With DFT (r2SCAN), we obtain for CaNiAs2 [I4/mmm] an absolute value of the nuclear quadrupole coupling constant of nickel of 7.19 MHz and a position of the highest-frequency peak in the nickel NQR spectrum of 3.60 MHz.
Calculations on RbMgUCl$_{6}$ [P-31c] with r2SCAN+U yield a magnitude of the spin contribution to the uranium magnetic moment in the presence of SOC of 2.61 μ_B and a net spin moment with SOC of 2.90 μB per formula unit.
With PET-OMat-S (machine-learned potential), we obtain for Ta$_{6}$PdGa [Pm-3] a B$_{0}$ of 178 GPa.
Calculations on α-AgAlO$_{2}$ with hybrid DFT (HSE06) (remark: doubtful: it includes the strain energy of another functional's geometry) yield a total-energy difference E − E_P63/mmc of -0.31 meV atom⁻¹.
With DFT (r2SCAN), we obtain for Hf(O$_{2}$)(SO$_{4}$) [Pnma] a m*$_{DOS}$ (electrons) of 4.6 mₑ, a conduction-band effective DOS at 300 K of 2.5e+20 cm^-3, an energy of the next conduction band above the lowest one of 0.00 eV, a m$_{h}$ of 3.1 mₑ, a m$_{dh}$* of 12 mₑ and a N$_{V}$ (300 K) of 1.1e+21 cm^-3.
Calculations on ZrNiAl$_{3}$ [Pnma] with DFT (r2SCAN) yield an ε$_{2}$ at 3 eV excluding the intraband (Drude) term of 17 and an ε$_{2}$ at 5 eV excluding the intraband (Drude) term of 12.
With DFT (PBEsol), we obtain for MgYNO [Pmc21] an elastic-constant Debye temperature T$_{D}$ of 438.5 K.
With PET-OMat-S (machine-learned potential), we obtain for MoRu [Pm-3m] an E$_{form}$ of 0.34 eV per atom.
With r2SCAN+U, we obtain for Ba$_{8}$Fe$_{8}$O$_{21}$ [P1] a shear elastic modulus of 51 GPa and an elastic modulus (E) of 131 GPa.
Calculations on RbYScBr6 [P-31c] with r2SCAN+rVV10 yield a m$_{e}$* of 5.00 mₑ.
Calculations on Fe$_{5}$NiIr$_{4}$ [P4/mmm] with DFT (r2SCAN) yield an electric field gradient V$_{zz}$ at Ni of 1.13 ×10²¹ V/m², a (V$_{xx}$ − V$_{yy}$)/V$_{zz}$ at the Ni site of 0.01, an absolute value of the nuclear quadrupole coupling constant of nickel of 4.41 MHz and a position of the highest-frequency peak in the nickel NQR spectrum of 2.20 MHz.
With DFT (r2SCAN), we obtain for Na$_{4}$WO$_{2}$N$_{2}$ [P-1] an occupation n_5d per W atom of 3.5, a W 5d-band center vs. VBM (occupied states) of -3.68 eV, an occupation n_2p per O atom of 5.1, an O 2p-band center vs. VBM (occupied states) of -3.36 eV, an occupation n_2p per N atom of 4.3 and a N 2p-band center vs. VBM (occupied states) of -1.43 eV.